Simulation summary

- tetragonal InAuRa2O4 (P4/mmm): hybrid DFT (HSE06) theoretical least direct gap 3.01 eV, theoretical band gap with spin-orbit coupling 2.68 eV, theoretical least direct gap with spin-orbit coupling 2.84 eV
- Ba2PdAg (Fm-3m): DFT (r2SCAN) states at the Fermi level per eV per atom of its element (Ba 5d) 0.69, states at the Fermi level per eV per atom of its element (Pd 4d) 0.079, states at the Fermi level per eV per atom of its element (Ag 4d) 0.019
- rhombohedral TiCr3Cu2S8 (R-3m): DFT (r2SCAN) elastic constant (C11) 157 GPa, elastic constant (C12) 74.2 GPa, elastic constant (C13) 66.2 GPa, elastic constant (C33) 141 GPa, elastic constant (C44) 37.2 GPa, elastic constant (C14) 2.7 GPa
- tetragonal CoZrLa (P4/nmm): DFT (r2SCAN) field gradient Vzz (La) 8.91 ×10²¹ V/m², field gradient's asymmetry (La) 0.00, quadrupole coupling size (La) 44.4 MHz, highest NQR line (La) 9.51 MHz, field gradient Vzz (Zr) 5.67 ×10²¹ V/m², field gradient's asymmetry (Zr) 0.00
- ThCr2Si2-type Co2TlS2 (I4/mmm): DFT (r2SCAN) density 6.81 g/cm³, energy above competing phases 54 meV/atom, cohesive energy 3.87 eV/atom, states at Fermi level 0.39 per eV per atom
- hexagonal InSc2N (P6_3/mmc), (10-10) slab: DFT-PBEsol surface energy 1.30 J/m²
- triclinic GaMn2MgO6 (P1), T = 300 K: r²SCAN+U median free path (heat carriers) 51 nm, median speed (heat carriers) 4.2 km/s, median lifetime (heat carriers) 9.8 ps
- C3H10N10O (P-1): r²SCAN+rVV10 formation energy -0.06 eV per atom
- I4/mmm Ba2ZrS4(001) on Fd-3m Si(100): r²SCAN+rVV10 work of separation 0.815 J/m², shortest distance across 2.18 Å, interface dipole -2.14 eV
- triclinic C14H12O4 (P-1): r²SCAN+rVV10 elastic constant (C45) -2.5 GPa, elastic constant (C46) 0.1 GPa, elastic constant (C56) 0.3 GPa
- tetragonal SnAg2CaS4 (I-42m): r²SCAN+rVV10 bulk over shear modulus 6.53, longitudinal sound speed 3.77 km/s, transverse sound speed 1.35 km/s, mean sound speed 1.53 km/s, Debye temperature 155 K, minimum lattice thermal conductivity 0.42 W/(m K)
- rhombohedral Ba2GeAl (R3m): PET-OMAD-S (machine-learned potential) (remark: without LO-TO splitting) highest zone-center phonon frequency 321 cm⁻¹